Calculated properties

Calculations on a-Ge0.05Si0.13As0.29S0.53 with HSE06 (remark: a learned potential made the glass) yield a calculated electronic band gap ignoring tail states of 2.658 eV. With HSE06, we obtain for a-Ge0.23Si0.13Te0.422Se0.218 (remark: a learned potential made the glass) a calculated electronic band gap ignoring tail states of 1.608 eV.